Computed values

At the r2SCAN meta-GGA level, Ga4As3N (P-43m) shows an elastic constant (C11) of 139 GPa, an elastic constant (C12) of 62.5 GPa and an elastic constant (C44) of 65.0 GPa.
According to r²SCAN and r²SCAN+rVV10, Mg4Te3Se (R3m) (remark: signs depend on the cell's orientation) has an electrons' part of the Pockels coefficient (r33) of 1.63 pm/V, an electrons' part of the Pockels coefficient (r22) of 1.13 pm/V, an electrons' part of the Pockels coefficient (r13) of -0.83 pm/V and an electrons' part of the Pockels coefficient (r51) of -0.83 pm/V.
According to DD-RSH-CAM, a Li self-interstitial in Na2LiN3H6 (P4_2/m) has a transition level above valence band (+1/0) of 6.17 eV and a transition level below conduction band (+1/0) of 0.03 eV.
According to r2SCAN meta-GGA, La2CaGeO6 (R-3) has a hole mass (in the ab plane) of 1.5 m_e and a hole mass (along c) of 1.6 m_e.